Formula	Space group	Method	Remark	Spin polarisation of a current along its best direction [%]	Largest altermagnetic splitting [eV]	Mean altermagnetic splitting [eV]
Ni4CoBa2Ge4	C2/m	r²SCAN	not an altermagnet	0.00	0.00	0.000
Fe2VO5	P-1	r2SCAN+U	not an altermagnet	0.00	0.00	0.000